With r2SCAN, we obtain for AgAlO2 in P63/mmc an elastic constant C11 of 317 GPa, an elastic constant C12 of 91.1 GPa, an elastic constant C13 of 67.2 GPa, an elastic constant C33 of 509 GPa and an elastic constant C44 of 17.4 GPa.
Calculations on Sc₂Ta₃C₄ in C2/m with r2SCAN yield an elastic constant C46 of -13.0 GPa.
With r2SCAN, we obtain for HfZrFeGe2 in C2/m an elastic constant C11 of 242 GPa, an elastic constant C12 of 122 GPa, an elastic constant C13 of 51.8 GPa, an elastic constant C22 of 221 GPa, an elastic constant C23 of 92.5 GPa and an elastic constant C33 of 273 GPa.
Calculations on Mg₃PdGa in Pmmn with r2SCAN yield an elastic constant C11 of 130 GPa, an elastic constant C12 of 30.7 GPa, an elastic constant C13 of 54.9 GPa, an elastic constant C22 of 92.8 GPa, an elastic constant C23 of 49.0 GPa and an elastic constant C33 of 116 GPa.
Calculations on TiRhCu2 in I4/mmm with r2SCAN yield an elastic constant C11 of 254 GPa, an elastic constant C12 of 184 GPa, an elastic constant C13 of 142 GPa, an elastic constant C33 of 254 GPa, an elastic constant C44 of 108 GPa and an elastic constant C66 of 35.3 GPa.
Calculations on Pd4SnSi3 in Pm with r2SCAN yield an elastic constant C44 of 66.0 GPa, an elastic constant C55 of 87.4 GPa, an elastic constant C66 of 77.3 GPa, an elastic constant C15 of 11.2 GPa, an elastic constant C25 of -0.9 GPa and an elastic constant C35 of -16.1 GPa.
With r2SCAN, we obtain for La₄Ga₆O₁₅ in Ima2 an elastic constant C44 of 66.5 GPa, an elastic constant C55 of 36.5 GPa and an elastic constant C66 of 38.1 GPa.
With r2SCAN, we obtain for BaMg₃Cu in Pm3̄m an elastic constant C11 of 89.5 GPa, an elastic constant C12 of 4.9 GPa and an elastic constant C44 of 15.7 GPa.
With r2SCAN, we obtain for NaSr3RuO6 in R-3c an elastic constant C11 of 187 GPa, an elastic constant C12 of 75.4 GPa, an elastic constant C13 of 56.4 GPa, an elastic constant C33 of 190 GPa, an elastic constant C44 of 60.8 GPa and an elastic constant C14 of -1.0 GPa.
With r2SCAN, we obtain for Mn₃Ni in Fm3̄m an elastic constant C11 of 130 GPa, an elastic constant C12 of 101 GPa and an elastic constant C44 of 102 GPa.
With r²SCAN+rVV10, we obtain for TlDyTe₂ in R3̄m an elastic constant C11 of 65.9 GPa, an elastic constant C12 of 17.5 GPa, an elastic constant C13 of 25.7 GPa, an elastic constant C33 of 59.5 GPa, an elastic constant C44 of 30.2 GPa and an elastic constant C14 of 13.1 GPa.
With r²SCAN+rVV10, we obtain for MgBi₂ in C2/m an elastic constant C46 of 0.4 GPa.
With r2SCAN, we obtain for In3Ga2Sn3 in Immm an elastic constant C44 of 8.9 GPa, an elastic constant C55 of 12.5 GPa and an elastic constant C66 of 3.6 GPa.
With r2SCAN, we obtain for Ca₂ZrSi₄O₁₂ in P2₁/m an elastic constant C46 of 0.7 GPa.
With r2SCAN, we obtain for In5Ga7 in P1 an elastic constant C24 of -1.2 GPa, an elastic constant C25 of 1.9 GPa, an elastic constant C26 of -10.5 GPa and an elastic constant C35 of -2.2 GPa.
Calculations on Y8CN3S4 in R-3m with r2SCAN yield an elastic constant C11 of 228 GPa, an elastic constant C12 of 67.6 GPa, an elastic constant C13 of 72.9 GPa, an elastic constant C33 of 216 GPa, an elastic constant C44 of 96.4 GPa and an elastic constant C14 of -16.9 GPa.
With r²SCAN+U, we obtain for CaFe₃O(PO₄)₃ in P2₁/m an elastic constant C11 of 128 GPa, an elastic constant C12 of 63.0 GPa, an elastic constant C13 of 67.6 GPa, an elastic constant C22 of 255 GPa, an elastic constant C23 of 62.5 GPa and an elastic constant C33 of 184 GPa.
With r2SCAN, we obtain for Ba₂Lu₂O₅ in Ima2 an elastic constant C11 of 147 GPa, an elastic constant C12 of 78.2 GPa, an elastic constant C13 of 65.0 GPa, an elastic constant C22 of 167 GPa, an elastic constant C23 of 59.8 GPa and an elastic constant C33 of 162 GPa.
With r²SCAN+rVV10, we obtain for Pt₃RhTe₈ in C2/m an elastic constant C46 of -16.6 GPa.
With r2SCAN, we obtain for KLiPO₃F·H₂O in P2₁/c an elastic constant C11 of 55.4 GPa, an elastic constant C12 of 21.3 GPa, an elastic constant C13 of 19.2 GPa, an elastic constant C22 of 52.1 GPa, an elastic constant C23 of 25.5 GPa and an elastic constant C33 of 67.9 GPa.
With r²SCAN+rVV10, we obtain for Ba₆Te₂Se₃S in C2/m an elastic constant C11 of 84.1 GPa, an elastic constant C12 of 13.6 GPa, an elastic constant C13 of 15.5 GPa, an elastic constant C22 of 65.9 GPa, an elastic constant C23 of 34.9 GPa and an elastic constant C33 of 63.5 GPa.
With r2SCAN, we obtain for TbMoO₄F in P2₁/c an elastic constant C46 of 4.6 GPa.
Calculations on cobalt digermanide (CoGe₂) in C2/m with r2SCAN yield an elastic constant C44 of 106 GPa, an elastic constant C55 of 87.5 GPa, an elastic constant C66 of 67.7 GPa, an elastic constant C15 of 3.9 GPa, an elastic constant C25 of -4.0 GPa and an elastic constant C35 of 11.9 GPa.
With r²SCAN+rVV10, we obtain for GeS in P63mc an elastic constant C11 of 87.7 GPa, an elastic constant C12 of 25.2 GPa, an elastic constant C13 of 16.4 GPa, an elastic constant C33 of 17.5 GPa and an elastic constant C44 of 10.0 GPa.